Calculated properties

DFT-PBEsol gives fluorite-type lanthanum dihydride (space group Fm-3m, no. 225) (10 GPa) an electron-phonon coupling constant λ of 0.217 and an electrons' mean free path at 300 K of 10.65 nm.

DFT-PBEsol predicts that B2 LuAu (space group Pm-3m) has an electron-phonon coupling constant λ of 0.445 and an electrons' mean free path at 300 K of 6.387 nm.